We ran LDA on ordered Sn<sub>0.5</sub>Ge<sub>0.5</sub> [No. 51] and found that its unit cell volume (4 atoms) is 109.0 Å³.

When LiMgCl<sub>3</sub> [No. 148] is calculated with r2SCAN+rVV10, the unit cell volume (hexagonal axes) is 591.9 Å³, the number of formula units Z is 6 and the volume per atom is 19.73 Å³.

We ran HSE06 on monoclinic CuNb2O6 [P21/c] and found that its cell volume V (36 atoms) is 413.6 Å³ and its volume per atom is 11.49 Å³.

When Ba<sub>3</sub>Cu<sub>2</sub>Al<sub>2</sub>F<sub>16</sub> [No. 4] is calculated with r2SCAN, the cell volume is 618.7 Å³, the number of formula units Z is 2 and the volume per atom is 13.45 Å³.

We ran PET-OMAD-S (machine-learned potential) on Si<sub>2</sub>GeSn [No. 8] and found that its conventional cell volume is 397.5 Å³ and its number of formula units Z is 4.

When HfIn<sub>2</sub>Tl [No. 119] is calculated with OFR2, the unit cell volume (8 atoms) is 177.0 Å³ and the volume per atom is 22.12 Å³.

We ran r2SCAN on Bi2O3 [Fd-3m] and found that its cell volume V is 1452 Å³ and its number of atoms in the cell is 80.

We ran r2SCAN on Cs<sub>2</sub>Mg<sub>3</sub>ScF<sub>12</sub> [No. 166] and found that its unit cell volume (hexagonal axes, 54 atoms) is 856.4 Å³.